Simulation summary

| Compound | Space group | Method | Result |
|---|---|---|---|
| CuNiSn | I4/mmm | PBEsol | volume of the unit cell (Z = 4) 172.7 Å³ |
| NaBiTi2O6 | Imm2 | r2SCAN | conventional cell volume (20 atoms) 231.0 Å³ |
| C2H8IN | C2/m | rVV10 | unit cell volume (48 atoms) 531.4 Å³ |
| MnGaGe | P4/nmm | r2SCAN+rVV10 | conventional cell volume 93.90 Å³; number of formula units Z 2 |
| HfZrV2Se8 | C2/m | r2SCAN+D3(BJ) | unit cell volume 548.6 Å³; number of atoms in the cell 24 |
| rock salt vanadium monohydride | Fm-3m | PBEsol | cell volume 59.29 Å³; number of atoms in the cell 8 |
| ScAgHfSe4 | Imma | HSE06 | cell volume V (28 atoms) 703.8 Å³ |
| Tm6RuTe2 | P-62m | r2SCAN | volume of the conventional unit cell (9 atoms) 229.0 Å³ |
| KCuRuF6 | C2 | r2SCAN | conventional cell volume (18 atoms) 286.0 Å³; volume per atom 15.89 Å³ |
| TiSnSe4 | P2/m | rev-vdW-DF2 | unit cell volume 145.0 Å³; number of atoms in the cell 6; volume per atom 24.16 Å³ |
| ReIr5 | Cmmm | r2SCAN | conventional cell volume (Z = 2) 171.1 Å³ |
| ordered Mg0.5Cd0.5Ag | P4/mmm | r2SCAN | cell volume V 73.51 Å³; number of atoms in the cell 4; volume per atom 18.38 Å³ |
| BaSrTi2O6 | Fm-3m | PET-OMat-S+D3(BJ) (machine-learned potential) | volume of the conventional unit cell 498.0 Å³; number of atoms in the cell 40 |
| B2 TiPt | Pm-3m | PBEsol | unit cell volume 31.01 Å³; number of atoms in the cell 2 |
| 2H-vanadium disulfide | P63/mmc | rev-vdW-DF2 | conventional cell volume 102.2 Å³; number of atoms in the cell 6 |
| chalcopyrite-type CuPN2 | - | PET-OMAD-S (machine-learned potential) | unit cell volume (Z = 4) 151.2 Å³ |
| Sr3ZrAl2O9 | P-3m1 | optB88-vdW | unit cell volume 183.9 Å³; number of formula units Z 1; volume per atom 12.26 Å³ |
| Mo2CSi | P-6m2 | r2SCAN+SOC | unit cell volume (Z = 1) 49.92 Å³; volume per atom 12.48 Å³ |
| Ca2Pd2O5 | Pbam | r2SCAN | volume of the unit cell 461.2 Å³; number of formula units Z 4; volume per atom 12.81 Å³ |
| Ba16CuAl6TaSb8S40 | Cm | HSEsol | volume of the unit cell 3789 Å³; number of atoms in the cell 144 |
| CdHgSnGeAs4 | I-4 | HSEsol | cell volume 416.1 Å³; number of formula units Z 2 |
| Fe3Co2Mn | P4/mmm | PBE | volume of the unit cell (Z = 1) 68.41 Å³ |
| Sr3YIr8 | P-4m2 | r2SCAN | unit cell volume 225.2 Å³; number of atoms in the cell 12 |
| VNi5 | F-43m | rMS-RPBEl | cell volume V 266.8 Å³; number of atoms in the cell 24; volume per atom 11.12 Å³ |
| PtPdSi | P-62m | PET-OMat-S (machine-learned potential) | unit cell volume (Z = 3) 132.8 Å³ |
| Mg2Ni3P | R-3m | PBEsol | unit cell volume (hexagonal axes) 225.9 Å³; number of atoms in the cell 18; volume per atom 12.55 Å³ |
| CoPd2Si6 | Immm | PBEsol | volume of the conventional unit cell (Z = 2) 261.8 Å³ |
| Pd5Sn | Cmmm | r2SCAN | cell volume (Z = 2) 188.3 Å³; volume per atom 15.69 Å³ |
| NaICl2 | P63/mmc | PET-OMAD-S+D3(BJ) (machine-learned potential) | volume of the unit cell (8 atoms) 235.7 Å³ |
| Hf5Co | P4/mmm | AM05 | volume of the conventional unit cell 115.0 Å³; number of atoms in the cell 6 |
| BaSrRu4P4 | Cmmm | HSE06 | unit cell volume 379.3 Å³; number of formula units Z 2 |
| CuPt-ordered InGaAs2 | - | TPSS | unit cell volume (hexagonal axes) 315.1 Å³; number of formula units Z 3 |